First-principles data

Crystal  Space group  System  Theory  Remark  Result
hexagonal Sr₂NiPdP₂  P6̄m2  -  r²SCAN  -  imaginary dielectric function ε_2 (interband only) at 0.5 eV 5.4; imaginary dielectric function ε_2 (interband only) at 0.75 eV 18; imaginary dielectric function ε_2 (interband only) at 1 eV 11; imaginary dielectric function ε_2 (interband only) at 1.25 eV 10; imaginary dielectric function ε_2 (interband only) at 1.5 eV 11; imaginary dielectric function ε_2 (interband only) at 2 eV 5.8
tetragonal Y₂NiGa₁₀  I4/mmm  -  r²SCAN  -  gallium 4p occupation number per atom 2.2; E_F-referenced center of mass of the occupied Ga 4p partial DOS -4.22 eV
Sr2Pb2YCu3O8  Pmna  -  r²SCAN  -  volume 14.3 Å³/atom
NbN on InGaP2(110)  -  -  r²SCAN with HSE06 band edges  this method failed a lab check: a barrier's change between two contacts on one III–V crystal; this method failed a lab check: a barrier's change between two nitrides or other such compounds on Si or Ge  n-type Schottky barrier height 0.90 eV; p-type Schottky barrier height 0.83 eV
trigonal Rb₃Mn₂GeBr₉  P3̄m1  -  HSE  -  computed VBM–CBM gap 3.04 eV
monoclinic SrZrGe₂O₇  C2  conduction-band electrons  HSE06 + spin-orbit coupling  -  Seebeck coefficient at 300 K and a carrier concentration of 1e+18 cm⁻³ -399 μV K⁻¹; Seebeck coefficient at 300 K and a carrier concentration of 1e+19 cm⁻³ -209 μV K⁻¹; Seebeck coefficient at 300 K and a carrier concentration of 1e+20 cm⁻³ -67 μV K⁻¹
orthorhombic Sc₄CuC₂  Cmcm  -  r²SCAN  -  K_0 108 GPa
monoclinic scandium tantalate  C2/c  conduction-band electrons  HSE06 + spin-orbit coupling  -  Seebeck coefficient at 600 K and a carrier concentration of 1e+18 cm⁻³ -721 μV K⁻¹; Seebeck coefficient at 600 K and a carrier concentration of 1e+19 cm⁻³ -523 μV K⁻¹; Seebeck coefficient at 600 K and a carrier concentration of 1e+20 cm⁻³ -328 μV K⁻¹; Seebeck coefficient at 600 K and a carrier concentration of 1e+21 cm⁻³ -157 μV K⁻¹
trigonal Sn₂GeS₅Se  P3m1  lattice parameters set to Sn₂PtS₅Se values  r²SCAN+rVV10  -  lowest ω_opt(Γ) (< 0 if imaginary) 26.12 cm^-1
orthorhombic BaPdBi₂  Cmmm  -  r²SCAN+rVV10  -  zz component of the Ba electric-field-gradient tensor in its principal axis system 1.80 ×10²¹ V/m²; asymmetry parameter of the electric field gradient at Ba 0.01; magnitude of e²qQ/h at the Ba site 10.3 MHz; highest ν_NQR(Ba) 5.13 MHz; zz component of the Pd electric-field-gradient tensor in its principal axis system 13.1 ×10²¹ V/m²; asymmetry parameter of the electric field gradient at Pd 0.18
orthorhombic LaCo₂GaC  Cmcm  -  r²SCAN  -  volume 15.2 Å³/atom
rhombohedral Y₃HfZn₂Al₆  R3m  -  GGA-PBEsol  -  enthalpy of formation -0.47 eV/atom